RbPbBiO3 in P21/m
functional: r2SCAN shifted to the HSE06 gap
refractive index at 589 nm in a direction 14° from the a axis: 2.20
refractive index n for 589 nm light polarised at 19° to the c axis: 2.28
index of refraction for b-polarized light (589 nm): 2.34

cubic CaGeO3 perovskite
functional: r2SCAN meta-GGA
mean high-frequency relative permittivity: 3.949
long-wavelength refractive index n∞ averaged over polarisation directions: 1.987
double refraction (ne − no): 0.000

CsCl-type TbZn(110)/trigonal GeO2(10-11) interface
functional: r2SCAN+rVV10
remark: this method failed a lab check: work of separation
ideal work of separation: 2.69 J/m²

Al6Ge5 in R-3c, Ge vacancy, site 18e at 0.35 0 0.25, in the growth that favours it most
functional: r2SCAN with HSE06 band edges
defect formation energy E^f for a mid-gap Fermi level: 2.06 eV

PtTl2 in I4/mcm, compare: mixture
functional: DFT (PBEsol)
GGA-PBEsol bandgap Eg: 0.00 eV
expt.: band gap 0 eV (C16, a metal, no gap)

C10H8MnN14 in P-1
functional: r2SCAN+rVV10
hole effective mass along the a axis: 23 m0

AgCuIn2Se2Te2 in C2
functional: HSE06 hybrid DFT
computed energy gap: 0.83 eV

K2HfSi3O9·H2O in P212121
functional: r2SCAN meta-GGA
energy separation to the next conduction band at the CBM: 0.97 eV
smallest separation ΔE_min to the next band for near-edge hole states: 0.00 eV
hole effective mass in the lightest direction: 4.02 m0
maximum eigenvalue of the hole effective-mass tensor: 33.55 m0
splitting between the spin-up and spin-down valence band maxima: 0.00 eV
energy separation to the next band at the valence band maximum: 0.01 eV

Ba2BiInS5 in Cmc21, on the r2SCAN+rVV10 structure
functional: HSE06 hybrid DFT
computed energy gap: 2.29 eV
expt.: band gap 1.55 eV

Ta3Au4Cd3 in P4/mmm
functional: DFT (PBEsol)
E_f: -0.15 eV per atom

Ba2Pt2Au in Immm
functional: r2SCAN meta-GGA
Re(ε) at 633 nm: 1.6
imaginary part of the dielectric constant at a wavelength of 633 nm: 12

Zr2VMnGe2 in P-4m2
functional: DFT (PBEsol)
remark: doubtful
magnetic moment: 0.19 μB per atom

K2NbF6 in P-3m1
functional: r2SCAN+rVV10
magnetic moment: 0.00 μB per atom

RbK2Cu3Sb2 in R-3m
functional: r2SCAN+rVV10
EFG Vzz (Sb): 1.58 ×10²¹ V/m²
quadrupole asymmetry parameter for antimony: 0.00
absolute value of the nuclear quadrupole coupling constant of antimony: 20.7 MHz
highest Sb NQR frequency: 6.21 MHz

Zr2CoAs2 in P63/mmc
functional: HSE06 hybrid DFT
E_f: -1.09 eV per atom

CdVF6 in Fm-3m, spins alternating (111) planes
functional: HSE06 hybrid DFT
largest local magnetic moment (spin contribution): 0.956 Bohr magnetons